DFT results

| crystal | space group | functional | result |
|---|---|---|---|
| ZrGeSi4N8 | #6 | GFN1-xTB (tight binding) | volume of the conventional unit cell (14 atoms) 167.5 Å³; volume per atom 11.97 Å³ |
| PtFe7 | #47 | MACE-MPA-0 (machine-learned potential) | volume of the conventional unit cell (8 atoms) 100.2 Å³; volume per atom 12.52 Å³ |
| Zr3Hf | #221 | r2SCAN+rVV10 | volume of the conventional unit cell 91.44 Å³; number of formula units Z 1; volume per atom 22.86 Å³ |
| Ag3Au2 | #166 | DFT-PBEsol | volume of the conventional unit cell (hexagonal axes) 251.0 Å³; number of atoms in the cell 15 |
| Mg2In3 | R-3m | AM05 | volume of the conventional unit cell (hexagonal axes) 356.1 Å³; number of formula units Z 3 |
| InCu6Mg | #187 | PET-OMAD-S (machine-learned potential) | volume of the conventional unit cell (Z = 1) 106.2 Å³; volume per atom 13.27 Å³ |
| Co4MoNb5 | #123 | SOGGA | volume of the conventional unit cell (Z = 1) 141.6 Å³ |
| TiMn5O12 | #65 | DFT-HSE06 | volume of the conventional unit cell 334.4 Å³; number of formula units Z 2 |
| Pb2Na2TeSe2 | #166 | r2SCAN+rVV10 | volume of the conventional unit cell (hexagonal axes) 608.6 Å³; number of formula units Z 3 |
| NbCr4C3 | R-3m | DFT-r2SCAN | volume of the conventional unit cell (hexagonal axes) 267.4 Å³; number of formula units Z 3 |
| CsCl-type LiAu | #221 | PET-OMat-S (machine-learned potential) | volume of the conventional unit cell (Z = 1) 30.50 Å³; volume per atom 15.25 Å³ |
| CsAgC2 | P4/mmm | DFT-PBEsol | volume of the conventional unit cell 118.0 Å³; number of formula units Z 1 |
| K4RbCsP2 | #166 | LAK | volume of the conventional unit cell (hexagonal axes) 770.6 Å³; number of formula units Z 3 |
| Pt4Cu2In2B | I4/mmm | DFT-r2SCAN | volume of the conventional unit cell 266.4 Å³; number of atoms in the cell 18; volume per atom 14.80 Å³ |
| WTl3O3F3 | #146 | DFT-r2SCAN | volume of the conventional unit cell (hexagonal axes, Z = 3) 554.1 Å³ |
| UErCa2O6 | #146 | r2SCAN+U | volume of the conventional unit cell (hexagonal axes, Z = 3) 435.0 Å³ |
| SrHfCuAs2 | I-4m2 | DFT-PBEsol | volume of the conventional unit cell 215.7 Å³; number of formula units Z 2; volume per atom 21.57 Å³ |
| Co3Ru2 | #12 | DFT-PBEsol | volume of the conventional unit cell (Z = 2) 114.1 Å³; volume per atom 11.41 Å³ |
| GaNiLu | #62 | DFT-r2SCAN | volume of the conventional unit cell 201.4 Å³; number of atoms in the cell 12; volume per atom 16.78 Å³ |
| Sn3Na | #221 | DFT (LDA) | volume of the conventional unit cell 98.43 Å³; number of formula units Z 1 |
| CuAg2SbTe4 | #121 | HSEsol | volume of the conventional unit cell 484.2 Å³; number of atoms in the cell 16; volume per atom 30.26 Å³ |
| CsTl7(TeO3)4 | P1 | r2SCAN+rVV10 | volume of the conventional unit cell (Z = 1) 496.1 Å³ |
| Os3CrTi2 | #164 | DFT-r2SCAN | volume of the conventional unit cell (6 atoms) 85.50 Å³ |
| SnScBa | #129 | revTPSS | volume of the conventional unit cell (Z = 2) 201.5 Å³; volume per atom 33.59 Å³ |